Calculated properties

[HSE06+SOC] Sr2SeS (No. 166), conduction electrons: Seebeck coefficient S at room temperature and doping concentration 1e+18 cm⁻³ = -490 uV/K, Seebeck coefficient S at room temperature and doping concentration 1e+19 cm⁻³ = -295 uV/K, Seebeck coefficient S at room temperature and doping concentration 1e+20 cm⁻³ = -121 uV/K, Seebeck coefficient S at room temperature and doping concentration 1e+21 cm⁻³ = -30 uV/K
[HSE06+SOC] Sn2OCN2 (No. 56), conduction electrons: Seebeck coefficient S at room temperature and doping concentration 1e+18 cm⁻³ = -461 uV/K, Seebeck coefficient S at room temperature and doping concentration 1e+19 cm⁻³ = -267 uV/K, Seebeck coefficient S at room temperature and doping concentration 1e+20 cm⁻³ = -107 uV/K, Seebeck coefficient S at room temperature and doping concentration 1e+21 cm⁻³ = -38 uV/K